First-principles data

We ran DFT-r2SCAN on MgFePd2 (P4/mmm) and found that its Fe-3d N(EF) per eV per Fe atom is 1.06 and its Pd-4d N(EF) per eV per Pd atom is 0.19. We ran DFT-r2SCAN on BaAuZn2Al (Imm2) and found that its Ba-5d N(EF) per eV per Ba atom is 0.88, its Au-5d N(EF) per eV per Au atom is 0.072, its Zn-3d N(EF) per eV per Zn atom is 0.008 and its Al-3p N(EF) per eV per Al atom is 0.70. We ran DFT-r2SCAN on Pt3AuO6 (Cmmm) and found that its Pt-5d N(EF) per eV per Pt atom is 0.22, its Au-5d N(EF) per eV per Au atom is 0.32 and its O-2p N(EF) per eV per O atom is 0.069. We ran DFT-r2SCAN on Zr4PtC2 (Cmcm) and found that its Zr-4d N(EF) per eV per Zr atom is 0.54, its Pt-5d N(EF) per eV per Pt atom is 0.22 and its C-2p N(EF) per eV per C atom is 0.11. We ran DFT-r2SCAN on Co5Pt (P-62m) and found that its Co-3d N(EF) per eV per Co atom is 0.79 and its Pt-5d N(EF) per eV per Pt atom is 0.33. We ran DFT-r2SCAN on Y3Ir2Cu2Si4 (Immm) and found that its Y-4d N(EF) per eV per Y atom is 0.91, its Ir-5d N(EF) per eV per Ir atom is 0.26, its Cu-3d N(EF) per eV per Cu atom is 0.099 and its Si-3p N(EF) per eV per Si atom is 0.24. When Y4MgRu2Cu (R-3m) is calculated with DFT-r2SCAN, the Y-4d N(EF) per eV per Y atom is 0.74, the Ru-4d N(EF) per eV per Ru atom is 0.44 and the Cu-3d N(EF) per eV per Cu atom is 0.15. We ran DFT-r2SCAN on Pd2HfIn (P4/mmm) and found that its Pd-4d N(EF) per eV per Pd atom is 0.21, its Hf-5d N(EF) per eV per Hf atom is 0.81, its In-5s N(EF) per eV per In atom is 0.076 and its In-5p N(EF) per eV per In atom is 0.40. We ran r2SCAN+rVV10 on Sr2PtSb2 (C2/m) and found that its Sr-4d N(EF) per eV per Sr atom is 0.38, its Pt-5d N(EF) per eV per Pt atom is 0.25, its Sb-5s N(EF) per eV per Sb atom is 0.030 and its Sb-5p N(EF) per eV per Sb atom is 0.64. When La2Pt4Zn5 (Fmmm) is calculated with DFT-r2SCAN, the La-5d N(EF) per eV per La atom is 0.74, the La-4f N(EF) per eV per La atom is 0.071, the Pt-5d N(EF) per eV per Pt atom is 0.14 and the Zn-3d N(EF) per eV per Zn atom is 0.009. When CaYPt2Ga2 (P-3m1) is calculated with DFT-r2SCAN, the Ca-3d N(EF) per eV per Ca atom is 0.32, the Y-4d N(EF) per eV per Y atom is 0.52, the Pt-5d N(EF) per eV per Pt atom is 0.25, the Ga-4s N(EF) per eV per Ga atom is 0.041 and the Ga-4p N(EF) per eV per Ga atom is 0.79. When CrRh4AgGa2 (P4/mmm) is calculated with DFT-r2SCAN, the Cr-3d N(EF) per eV per Cr atom is 0.42, the Rh-4d N(EF) per eV per Rh atom is 0.47, the Ag-4d N(EF) per eV per Ag atom is 0.075, the Ga-4s N(EF) per eV per Ga atom is 0.016 and the Ga-4p N(EF) per eV per Ga atom is 0.068.